- Ti2TaMo2 (R-3m): r²SCAN intraband plasma frequency 3.96 eV, root-mean-square Fermi velocity 3.04 ×10⁵ m/s, product of electrical resistivity ρ and carrier mean free path λ 10.4 ×10⁻¹⁶ Ω m², plasma frequency along the direction where it is lowest 3.88 eV, maximum plasma frequency 4.12 eV, resistivity–mean free path product along the best axis 10.0 ×10⁻¹⁶ Ω m²
- Ag2PbRhF8 (P2/m): r²SCAN magnetic polarization J 0.067 T, spin polarization ratio at the Fermi level -98 %
- MgCdSb4 (C2): perturbation theory (r2SCAN) high-frequency dielectric constant used as input to AMSET 15.6
- LiAcW2O8 (P-1): r²SCAN n(O 2p) per atom summed over filled states 4.8, barycentre of the filled part of the O 2p band referenced to the valence band edge E_v -1.95 eV